Computed values

Task: estimate the revTPSS result for Mn3Al4 in I4/mmm.
Answer: unit cell volume (14 atoms) 174.6 Å³

Q: What does DFT (r2SCAN) give for LiAgO2 in P42/mmc?
A: The unit cell volume (8 atoms) is 92.24 Å³.

Task: estimate the DFT (r2SCAN) result for TaSn in P213.
Answer: unit cell volume (Z = 4) 159.1 Å³

Task: estimate the DFT (PBEsol) result for CaZnO2 in Pnma.
Answer: unit cell volume (16 atoms) 187.8 Å³